Compound & Symmetry & Theory & Remark & Maximum zone-center phonon frequency (no LO-TO splitting) [cm^-1] \\
\hline
Ga3NAs2 & I-4m2 & DFT (PBEsol) & without LO-TO splitting & 435 \\
FeNi4Zn2Sn & P4/mmm & DFT (PBEsol) & not the ground state; without LO-TO splitting & 262 \\
InGa2BSb3P & Cm & r2SCAN meta-GGA & without LO-TO splitting & 560 \\
AgAl2O3Cl & Cm & r2SCAN meta-GGA & without LO-TO splitting & 888 \\
SrMgO2 & P4/nmm & vdW-DF3-opt2 & without LO-TO splitting & 620 \\